Calculated properties

Calculations on AuSSe2Y4 (P2/m) with DFT-r2SCAN yield a shear elastic modulus of 38.4 GPa, a Young's modulus of 98.7 GPa, a Poisson ratio (ν) of 0.28, a ρ of 6.42 g/cc, a bulk modulus of 76.1 GPa and a universal elastic anisotropy (A_U) of 1.2. Calculations on BiCa2O6Sb (C2/m) (in the unit cell of Ca2InSbO6) with DFT-PBEsol (remark: without LO-TO splitting) yield a highest Γ-point phonon frequency of 748 1/cm.